{"compound": "orthorhombic EuRuGe2", "space_group": "Pnma", "method": "PBE+U", "volume of the unit cell (16 atoms) [Å³]": 333.8}
{"compound": "triclinic KInIBr2", "space_group": "P1", "method": "r2SCAN+D3(BJ)", "volume of the unit cell [Å³]": 377.9, "number of formula units Z": 2, "volume per atom [Å³]": 37.79}
{"compound": "TiNiSi3", "space_group": "Cmmm", "method": "r2SCAN", "volume of the unit cell (Z = 4) [Å³]": 282.8}
{"compound": "L12 Mn3Ir", "method": "r2SCAN", "volume of the unit cell [Å³]": 55.88, "number of atoms in the cell": 4, "volume per atom [Å³]": 13.97}
{"compound": "cubic strontium titanium trioxide", "space_group": "Pm-3m", "method": "PBE", "volume of the unit cell [Å³]": 61.21, "number of atoms in the cell": 5}
{"compound": "cubic Li2PdAl", "space_group": "F-43m", "method": "r2SCAN", "volume of the unit cell [Å³]": 222.6, "number of formula units Z": 4}
{"compound": "triclinic NiO2F", "space_group": "P-1", "method": "r2SCAN+U+rVV10", "volume of the unit cell [Å³]": 183.0, "number of atoms in the cell": 16}
{"compound": "trigonal Pb2CdF6", "space_group": "P-3m1", "method": "r2SCAN", "volume of the unit cell (Z = 1) [Å³]": 142.7}
{"compound": "BaMgBiCl", "space_group": "P4/nmm", "method": "RPBE", "volume of the unit cell [Å³]": 312.5, "number of atoms in the cell": 8}
{"compound": "monoclinic HoCCl6", "space_group": "C2/m", "method": "r2SCAN+rVV10", "volume of the unit cell (32 atoms) [Å³]": 873.3}
{"compound": "Ag2ZnSiS4", "space_group": "I-4", "method": "r2SCAN+D3(BJ)-ATM", "volume of the unit cell [Å³]": 328.1, "number of formula units Z": 2}
{"compound": "CdMg5Se6", "space_group": "P3m1", "method": "vdW-DF-cx", "volume of the unit cell (12 atoms) [Å³]": 325.2}
{"compound": "Na2BiF5", "space_group": "Cm", "method": "r2SCAN", "volume of the unit cell (Z = 2) [Å³]": 246.9}
{"compound": "Cu2HgGa2S5", "space_group": "Cm", "method": "r2SCAN", "volume of the unit cell (Z = 2) [Å³]": 398.4, "volume per atom [Å³]": 19.92}
{"compound": "half-Heusler LuPtBi", "method": "MS2", "volume of the unit cell [Å³]": 284.0, "number of formula units Z": 4}
{"compound": "hexagonal YGa2", "space_group": "P6/mmm", "method": "PBE", "volume of the unit cell (3 atoms) [Å³]": 63.36}
{"compound": "orthorhombic Ge2SiS6", "space_group": "Ibam", "method": "r2SCAN+rVV10", "volume of the unit cell (36 atoms) [Å³]": 911.2}
{"compound": "monoclinic In2Al2S5O", "space_group": "C2", "method": "PET-OMAD-S+D3(BJ) (machine-learned potential)", "volume of the unit cell (Z = 2) [Å³]": 345.6}
{"compound": "full-Heusler Ru2TiGe", "method": "rev-vdW-DF2", "volume of the unit cell [Å³]": 221.3, "number of formula units Z": 4}
{"compound": "orthorhombic NiAl2", "space_group": "Immm", "method": "LDA", "volume of the unit cell [Å³]": 76.55, "number of formula units Z": 2}
{"compound": "cubic AlGaBr6", "space_group": "Fm-3m", "method": "LAK", "volume of the unit cell [Å³]": 1057, "number of formula units Z": 4}
{"compound": "orthorhombic CaZnAuAl", "space_group": "Cmc21", "method": "PBEsol", "volume of the unit cell (16 atoms) [Å³]": 308.7}
{"compound": "Ne", "space_group": "Pm-3n", "method": "r2SCAN+D3(BJ)-ATM+SOC", "volume of the unit cell (8 atoms) [Å³]": 147.3}
{"compound": "orthorhombic TaFe3Ni2", "space_group": "Fmm2", "method": "SevenNet-l3i5 (machine-learned potential)", "remark": "doubtful: it relaxed to a cell whose proportions differ from the given one's by over 8%", "volume of the unit cell (24 atoms) [Å³]": 309.3}